DFT results

With r²SCAN+rVV10, we obtain for 3R-tantalum disulfide (space group R3m) a unit cell volume (hexagonal axes) of 176.7 Å³ and a number of atoms in the cell of 9. Calculations on Ba₃LuSb₃ (barium lutetium antimonide) (space group C2/c) with r²SCAN+rVV10 yield a unit cell volume of 1060 Å³ and a number of formula units Z of 4. Calculations on Cd3 Mg3 S1 Te5 (space group P31m) with PET-MAD-S 1.6+D3(BJ) (machine-learned potential) yield a unit cell volume (12 atoms) of 381.4 Å³. With DFT-r2SCAN, we obtain for Li₂BaSnS₄ (lithium barium tin sulfide) (space group I4̄2m) a unit cell volume of 383.7 Å³, a number of formula units Z of 2 and a volume per atom of 23.98 Å³. With DFT-r2SCAN, we obtain for sodium magnesium phosphate (NaMgPO₄) (space group P2₁/c) a conventional cell volume of 386.7 Å³ and a number of atoms in the cell of 28. Calculations on C1 In4 N3 Ti8 (space group P3̄m1) with DFT-r2SCAN yield a conventional cell volume of 232.2 Å³ and a number of formula units Z of 1. With PET-MAD-S 1.6 (machine-learned potential), we obtain for Mg5S4Se (space group R3m) a cell volume (hexagonal axes, 30 atoms) of 702.1 Å³. Calculations on ordered Si₀.₂₅Ge₀.₇₅O₂ (space group Immm) with SevenNet-0 (machine-learned potential) yield a unit cell volume (24 atoms) of 223.2 Å³. Calculations on MoPt2-type VPt₂ with optB86b-vdW yield a conventional cell volume (Z = 2) of 86.70 Å³ and a volume per atom of 14.45 Å³. With WC, we obtain for Ba1 N2 Si1 (space group I4̄2d) a volume of the conventional unit cell (16 atoms) of 231.0 Å³. Calculations on CuScZrSe4 (space group Imma) with DFT-r2SCAN yield a unit cell volume (28 atoms) of 652.1 Å³ and a volume per atom of 23.29 Å³. Calculations on intermetallic Ba₃Ca₂Bi₃ (space group P4̄m2) with DFT-PBE yield a unit cell volume (Z = 1) of 335.3 Å³. With DFT-r2SCAN, we obtain for Heusler Pd₂MnGe (space group Fm3̄m) a volume of the conventional unit cell (Z = 4) of 237.1 Å³ and a volume per atom of 14.82 Å³. Calculations on intermetallic MgSn₂Bi₂ (space group R3̄m) with AM05 yield a conventional cell volume (hexagonal axes, 15 atoms) of 447.8 Å³ and a volume per atom of 29.85 Å³. Calculations on AuCu3-type YTl₃ (space group Pm3̄m) with DFT (LDA) yield a cell volume V (4 atoms) of 98.71 Å³. Calculations on Ge1 Ir2 Ru1 Si1 Ti2 (space group I2₁2₁2₁) with DFT-r2SCAN yield a unit cell volume (Z = 4) of 420.6 Å³.